Within r²SCAN, MgPtIn (I4mm) is found to have a unit cell volume (Z = 2) of 107.4 Å³. Within GGA-PBEsol, InGaAl2P4 (Pm) is found to have a unit cell volume of 343.7 Å³, a number of formula units Z of 2 and a volume per atom of 21.48 Å³.